First-principles data

According to PBEsol, HfMoCN (11-20) (P3m1) (4.5 Å slab) has a mean distance to the nearest neighbour of 2.069 Å, a distance between the film's outermost nuclei of 3.034 Å and a shortest distance between two atoms of 2.012 Å.

At the r²SCAN level, huntite-type lanthanum scandium borate shows a formation energy of -3.3 eV per atom.

Measurements on NaCl (Fm-3m) at ambient pressure find a band gap of 8.8 eV (single crystal, approximate, from Wannier-Mott exciton series limit). According to HSE06@PBE, rock-salt NaCl (at p = 2 GPa) has a calculated smallest direct gap of 6.781 eV.

According to r²SCAN, NaAsSe2 (P2/c) has a formation energy of -0.6 eV per atom.